Calculated properties

| Crystal | Symmetry | Case | Theory | Remark | Result |
|---|---|---|---|---|---|
| AlNaSi2As4 | I-4, no. 82 | - | r²SCAN | - | mass density 3.63 g cm⁻³; E_hull (compound itself excluded from the hull) 145 meV per atom; crystal binding energy relative to isolated atoms 3.41 eV atom⁻¹ |
| TiAlLaSrO6 | R3, no. 146 | - | r²SCAN | - | mass density 5.80 g cm⁻³; E_hull (compound itself excluded from the hull) 8 meV per atom; crystal binding energy relative to isolated atoms 6.63 eV atom⁻¹ |
| HfAs2S2 | P-3m1, no. 164 | - | r2SCAN+rVV10 | - | mass density 5.52 g cm⁻³; E_hull (compound itself excluded from the hull) 2 meV per atom; crystal binding energy relative to isolated atoms 4.87 eV atom⁻¹ |
| Na2MnS2O8 | C2/c, no. 15 | - | r2SCAN+U | - | mass density 3.07 g cm⁻³; E_hull (compound itself excluded from the hull) 1 meV per atom |
| a-Ge–As–Se (14 at.% Ge, 16 at.% As and 70 at.% Se) | - | - | r2SCAN+rVV10 | a learned potential made the glass | ρ 4.285 g cm⁻³; Young modulus 13.582 GPa; mean coordination number 2.437; average bond length 2.396 Å; E_form -0.090 eV atom⁻¹ |
| Ti8Nb | P6/mmm | - | GGA-PBEsol | - | mass density 5.28 g cm⁻³; E_hull (compound itself excluded from the hull) 39 meV per atom; DOS(EF) 1.16 per eV per atom |
| amorphous Ge11Sb10Te79 | - | - | r2SCAN+rVV10 | a learned potential made the glass | ρ 5.65 g cm⁻³ |
| RuPtSn2 | P-3m1 | - | r²SCAN | - | mass density 11.31 g cm⁻³; E_hull (compound itself excluded from the hull) 72 meV per atom; crystal binding energy relative to isolated atoms 4.92 eV atom⁻¹; DOS(EF) 0.44 per eV per atom |
| Fe–Zr–Mo–B metallic glass (58 at.% Fe, 11 at.% Zr, 5 at.% Mo and 26 at.% B) | - | - | r²SCAN | a learned potential made the glass | ρ 7.21 g cm⁻³ |
| Be2Si | Fm-3m | no spin | r²SCAN | - | mass density 2.08 g cm⁻³; crystal binding energy relative to isolated atoms 3.84 eV atom⁻¹; DOS(EF) 0.121 per eV per atom |
| amorphous Ir39Ti33Zr28 | - | - | r²SCAN | a learned potential made the glass | ρ 10.9 g cm⁻³ |
| BeK2S2 | Ibam, no. 72 | - | r²SCAN | - | mass density 2.14 g cm⁻³; E_hull (compound itself excluded from the hull) -44 meV per atom; crystal binding energy relative to isolated atoms 3.62 eV atom⁻¹ |
| Ti2Mg2N | P-3m1, no. 164 | - | r²SCAN | - | mass density 3.29 g cm⁻³; crystal binding energy relative to isolated atoms 4.34 eV atom⁻¹; DOS(EF) 0.52 per eV per atom |
| CsCu3O2 | P-3m1 | - | r²SCAN | - | mass density 4.68 g cm⁻³; E_hull (compound itself excluded from the hull) -13 meV per atom; crystal binding energy relative to isolated atoms 3.83 eV atom⁻¹ |
| a-Ta0.51Ba0.25Si0.17Zr0.07Ox | - | - | r2SCAN+rVV10 | a learned potential made the glass | ρ 6.24 g cm⁻³ |
| Cr7Ge | I4/mmm, no. 139 | - | GGA-PBEsol | doubtful | mass density 7.864 g cm⁻³; average nearest-neighbor distance 2.431 Å; cell length a 4.014 Å; unit-cell parameter c 11.44 Å; Cr-site bond distance averaged over the first neighbor shell 2.576 Å |
| sulvanite NbCu3Te4 | - | - | r²SCAN | - | mass density 6.23 g cm⁻³; E_hull (compound itself excluded from the hull) -102 meV per atom; crystal binding energy relative to isolated atoms 3.76 eV atom⁻¹ |
| HfPdO4 | P2/c, no. 13 | - | r²SCAN | - | mass density 8.43 g cm⁻³; E_hull (compound itself excluded from the hull) 92 meV per atom; crystal binding energy relative to isolated atoms 5.67 eV atom⁻¹ |
| ZnMgSi2As4 | I-4, no. 82 | - | r²SCAN | - | mass density 4.12 g cm⁻³; E_hull (compound itself excluded from the hull) 14 meV per atom; crystal binding energy relative to isolated atoms 3.34 eV atom⁻¹ |
| W–Si metallic glass (65 at.% W and 35 at.% Si) | - | - | r²SCAN | a learned potential made the glass | ρ 14.282 g cm⁻³; mean coordination number 12.252; average bond length 2.781 Å; E_form 0.128 eV atom⁻¹ |
| SnPdIrMg | F-43m, no. 216 | - | r²SCAN | elastically unstable | mass density 11.3 g cm⁻³ |
| CuAuO4Se | P-1, no. 2 | - | r2SCAN+rVV10 | - | mass density 6.85 g cm⁻³; E_hull (compound itself excluded from the hull) 64 meV per atom; crystal binding energy relative to isolated atoms 3.72 eV atom⁻¹ |
| GaRhYSb3 | C2/m, no. 12 | - | r2SCAN+rVV10 | - | mass density 7.49 g cm⁻³; E_hull (compound itself excluded from the hull) 235 meV per atom; crystal binding energy relative to isolated atoms 4.14 eV atom⁻¹; DOS(EF) 0.44 per eV per atom |
| NiZnAl4 | R-3m | - | GGA-PBEsol | - | mass density 4.02 g cm⁻³; E_hull (compound itself excluded from the hull) 66 meV per atom; DOS(EF) 0.32 per eV per atom |
| a-In0.53Ga0.18Zn0.15Sn0.14Ox | - | - | r2SCAN+rVV10 | a learned potential made the glass | ρ 6.49 g cm⁻³ |
| SnSiO4 | I-42m, no. 121 | - | r2SCAN+rVV10 | - | mass density 5.13 g cm⁻³; E_hull (compound itself excluded from the hull) 317 meV per atom; crystal binding energy relative to isolated atoms 5.47 eV atom⁻¹ |
| Mg5CdO6 | P-3m1 | - | r²SCAN | - | mass density 4.60 g cm⁻³; E_hull (compound itself excluded from the hull) 34 meV per atom; crystal binding energy relative to isolated atoms 4.88 eV atom⁻¹ |
| Hf5Zr2N2 | C2/m | - | r²SCAN | - | mass density 11.20 g cm⁻³; E_hull (compound itself excluded from the hull) 99 meV per atom; crystal binding energy relative to isolated atoms 6.70 eV atom⁻¹; DOS(EF) 0.86 per eV per atom |
| Ni6CuO8 | Fm-3m, no. 225 | - | r²SCAN | - | mass density 6.42 g cm⁻³; E_hull (compound itself excluded from the hull) 80 meV per atom; crystal binding energy relative to isolated atoms 4.66 eV atom⁻¹; DOS(EF) 0.31 per eV per atom |
| Al6Ru5 | Immm, no. 71 | - | r²SCAN | - | mass density 7.071 g cm⁻³; average nearest-neighbor distance 2.546 Å; cell length a 4.177 Å; b-axis lattice constant 6.016 Å; unit-cell parameter c 12.47 Å; Ru-site bond distance averaged over the first neighbor shell 2.724 Å |
| Au5IrRb6Sb4 | P2/m, no. 10 | - | r2SCAN+rVV10 | - | mass density 7.05 g cm⁻³; E_hull (compound itself excluded from the hull) 121 meV per atom; crystal binding energy relative to isolated atoms 3.05 eV atom⁻¹ |
| tritungsten carbide (W3C) | R-3c, no. 167 | - | r²SCAN | - | mass density 17.45 g cm⁻³; E_hull (compound itself excluded from the hull) 164 meV per atom; crystal binding energy relative to isolated atoms 7.80 eV atom⁻¹; DOS(EF) 0.58 per eV per atom |